Simulation summary

Calculations on C$_{16}$H$_{13}$BrN$_{4}$O$_{4}$S (space group P-1) with r²SCAN+rVV10 yield a mean Bader charge (C) of 0.13 e, a mean Bader charge (H) of 0.10 e, a mean Bader charge (O) of -0.94 e, a mean Bader charge (N) of -0.67 e, a mean Bader charge (S) of 3.15 e and a mean Bader charge (Br) of -0.09 e.
Calculations on RhZn$_{7}$ (space group Fm-3m) with r²SCAN yield a mean Bader charge (Rh) of -0.70 e and a mean Bader charge (Zn) of 0.10 e.